We ran r2SCAN+rVV10 on Rb2SrGeBr6 [P2_1/c, monoclinic] and found that its E_hull is 44 meV/atom, its crystal binding energy relative to isolated atoms is 3.35 eV/atom and its density is 3.87 g/cm^3.
We ran r2SCAN+rVV10 on SrSnAs [P4/nmm, tetragonal] and found that its incompressibility is 44 GPa.
We ran DFT-PBEsol on LiAuCl2 [I-42d, tetragonal] (remark: without LO-TO splitting) and found that its highest phonon wavenumber at q = 0 (without LO–TO splitting) is 353 cm^-1.
We ran r2SCAN+rVV10 with HSE06 band edges on a tetragonal Rb2CaH4(001)/cubic SrSe(100) stack and found that its VBO (Rb2CaH4 − SrSe) is -1.14 eV and its CBO (Rb2CaH4 − SrSe) is 0.351 eV.
We ran DFT (LDA) on Y3HfO [Pm-3m, cubic] and found that its electronic density of states near the Fermi level (within about 0.4 eV) is 1.073 states/eV per atom.
We ran DFT (r2SCAN) on PbYAgS2Se [Cmcm, orthorhombic] and found that its volume is 24 A^3/atom.
We ran PET-OMat-S (machine-learned potential) on Fe5Pt6Co [Cmmm, orthorhombic] (remark: without LO-TO splitting) and found that its highest phonon wavenumber at q = 0 (without LO–TO splitting) is 251 cm^-1.
When Ca2Pd3AuSi4 [P-4m2, tetragonal] is calculated with DFT (r2SCAN), the calculated energy band gap is 0.0 eV.
We ran DFT (r2SCAN) on europium iron arsenide [I4/mmm, tetragonal] and found that its imaginary dielectric function ε_2 (interband only) at 0.5 eV is 23, its imaginary dielectric function ε_2 (interband only) at 0.75 eV is 19, its imaginary dielectric function ε_2 (interband only) at 1 eV is 13, its imaginary dielectric function ε_2 (interband only) at 1.25 eV is 16, its imaginary dielectric function ε_2 (interband only) at 1.5 eV is 24 and its imaginary dielectric function ε_2 (interband only) at 2 eV is 19.
When ZrNbO4 [C2/m, monoclinic] is calculated with DFT (r2SCAN), the modulus of rigidity is 94 GPa and the E-modulus is 240 GPa.
When BaAgBiSe3 [P21/m] is calculated with PET-MAD-S 1.6 (machine-learned potential), the softest optical mode frequency at q = 0 (negative if unstable) is 32.52 cm^-1, the Tr(κ_L)/3 at 300 K is 0.805 W/(m K) and the lattice thermal conductivity (κ_xx + κ_yy + κ_zz)/3 at 300 K with one isotope per element is 0.805 W/(m K).
When CrV3O9 [P63/mmc] is calculated with DFT (r2SCAN), the largest atom-resolved magnetic moment is 2.25 μ_B, the saturation magnetisation μ_0M_s is 0.00 T and the magnetic energy difference ΔE = E_other − E_FM (lowest-energy other order) is -5 meV per magnetic atom.
When Mg3TiO2(BO3)2 [Pmc21] is calculated with hybrid DFT (HSE06), the calculated energy band gap is 4.2 eV.
When Li2HfF6 [P-31m] is calculated with DFT (r2SCAN), the single-crystal elastic constant C11 is 111 GPa, the single-crystal elastic constant C12 is 33.0 GPa, the single-crystal elastic constant C13 is 47.3 GPa, the single-crystal elastic constant C33 is 130 GPa, the single-crystal elastic constant C44 is 53.3 GPa and the single-crystal elastic constant C15 is -9.7 GPa.
When a cubic NaBr(100)/cubic Ge(100) stack, coincidence cell 4 is calculated with r2SCAN+rVV10 with HSE06 band edges, the VBO (NaBr − Ge) is -3.53 eV and the CBO (NaBr − Ge) is 1.13 eV.
When Fe2Ir3Zn [P4/mmm, tetragonal] is calculated with hybrid DFT (HSE06) (remark: doubtful: it includes the strain energy of another functional's geometry), the formation energy from the elements is -0.1 eV/atom.
When the vacancy-N pair (Va_C–N_C) in 4H-silicon carbide is calculated with DFT (r2SCAN), the ε(+3/+2) − E_v is 0.67 eV, the ε(+2/+1) − E_v is 0.95 eV, the ε(+1/0) − E_v is 1.26 eV and the ε(0/-1) − E_v is 1.73 eV.
We ran DFT (r2SCAN) on ZrRhCu [Imm2, orthorhombic] and found that its DOS(E_F) is 0.39 per eV per atom.
When Mg3TaPd12 [P4/mmm, tetragonal] is calculated with DFT (r2SCAN), the 5d-projected electron count per Ta site in the occupied bands is 3.6, the occupied Ta 5d band center relative to the Fermi level is -3.40 eV, the 4d-projected electron count per Pd site in the occupied bands is 9.4 and the occupied Pd 4d band center relative to the Fermi level is -2.73 eV.
When a vacant Te site (Va_Te) in CsHoCdTe3 [Cmcm, orthorhombic] (Wyckoff site 8f, x = 0, y = 0.38, z = 0.54) is calculated with r2SCAN+rVV10 with HSE06 band edges (remark: further charges may be stable), the unpaired electron number in the q = +2 state is 0.00, the unpaired electron number in the q = +1 state is 1 and the unpaired electron number in the q = 0 state is 0.00.
We ran DFT (r2SCAN) on La3MgAg4 [P4/mmm, tetragonal] and found that its Bader partial charge averaged over La sites is 1.30 e, its Bader partial charge averaged over Mg sites is 1.35 e and its Bader partial charge averaged over Ag sites is -1.31 e.
When trigonal TiSe2(0001) on top of hexagonal Pm(0001) is calculated with r2SCAN+rVV10, the interface separation energy is 2.46 J m⁻², the shortest interatomic distance across the interface is 2.93 Å and the work function difference (TiSe2 minus Pm) is 2.13 eV.
When C15b HfNi5 is calculated with DFT (r2SCAN), the total spin moment (SOC included) is 1.58 μB per formula unit.
When a sheet of hafnium disulphide [R-3m, rhombohedral] (4 monolayers) is calculated with r2SCAN+D3(BJ), the surface electron affinity is 5.2 eV.
We ran DFT (r2SCAN) on Co4Pd3 [I4/mmm, tetragonal] and found that its single-crystal elastic constant C11 is 356 GPa, its single-crystal elastic constant C12 is 95.5 GPa, its single-crystal elastic constant C13 is 155 GPa, its single-crystal elastic constant C33 is 231 GPa, its single-crystal elastic constant C44 is 111 GPa and its single-crystal elastic constant C66 is 51.8 GPa.
When the (110) face of RuIr2NiAl4 [P4mm, tetragonal] (d_slab = 10.5 Å) is calculated with DFT (r2SCAN), the electronic density of states near the Fermi level (within about 0.2 eV) is 0.380 states/eV per atom.
When AsOF [P2_1, monoclinic] is calculated with r2SCAN+rVV10, the energy separation ΔE to the next valence band is 0.80 eV.
We ran DFT (r2SCAN) on BaMg5Au3 [Cmcm, orthorhombic] and found that its Drude plasma energy ħΩ_p is 4.41 eV, its square root of the mean-square Fermi velocity is 5.80 ×10⁵ m/s, its ρ_0λ product is 16.4 ×10⁻¹⁶ Ω m², its minimum plasma energy ħω_p is 3.26 eV, its maximum plasma energy ħω_p is 5.15 eV and its ρλ product along the best axis is 12.4 ×10⁻¹⁶ Ω m².
We ran DFT (r2SCAN) on farringtonite Mg3(PO4)2 [P21/c] and found that its calculated minimum vertical gap between the valence and conduction bands is 5.95 eV.
We ran DFT (r2SCAN) on RbLiPbF6 [P-31c] and found that its E_hull is 26 meV/atom, its crystal binding energy relative to isolated atoms is 3.77 eV/atom, its density is 4.34 g/cm^3 and its SOC-corrected formation energy is -2.579 eV/atom.
When Ga on the Si site (Ga_Si) (9-fold site) in La5Si3O [Fmmm, orthorhombic] (1-in-12 replacement) is calculated with MS0, the electronic density of states near the Fermi level (within about 0.4 eV) is 0.771 states/eV per atom.
We ran r2SCAN with HSE06 band edges on a vacant Cs site (Va_Cs) in CsK2Ho(PO4)2 [P-3m1, trigonal] (remark: further charges may be stable) and found that its emission linewidth at 300 K for electron capture by the 0 charge state is 0.84 eV.